First-principles data

According to DFT-r2SCAN, Li<sub>3</sub>Pd<sub>13</sub> in Amm2, No. 38 has a unit cell volume of 463.7 Å³ and a number of formula units Z of 2.